Simulation summary

Calculations on FeCu7Y24O48 (P-1) with r2SCAN+U yield a conventional cell volume of 1031 Å³ and a number of formula units Z of 1.
Calculations on WC-type MoC with MACE-MPA-0 (machine-learned potential) yield a volume of the conventional unit cell (Z = 1) of 20.56 Å³ and a volume per atom of 10.28 Å³.
With GGA-PBEsol, we obtain for HgS (Pmmn) a unit cell volume of 334.5 Å³ and a number of atoms in the cell of 12.
With PET-MAD-S 1.6 (machine-learned potential), we obtain for NaCl-type AgI a unit cell volume (8 atoms) of 233.6 Å³.
With r²SCAN, we obtain for ThFe5 (P6/mmm) a volume of the unit cell (6 atoms) of 91.56 Å³.
Calculations on As2SeS2 (R-3m) with r2SCAN+D4 yield a volume of the unit cell (hexagonal axes, Z = 3) of 320.7 Å³.
With HSEsol, we obtain for hexagonal close-packed Re a unit cell volume of 28.62 Å³ and a number of atoms in the cell of 2.
With GGA-PBE, we obtain for oP10-FeB4 a unit-cell volume (Z = 2) of 72.45 Å³ and a volume per atom of 7.245 Å³.